r²SCAN+rVV10 run on Sc6Sb5Te [C2/m] finished: calculated band gap Eg = 0.00 eV
DFT-HSE06 run on Ba2Ca2BiSbO [I4mm] finished: calculated band gap Eg = 0.89 eV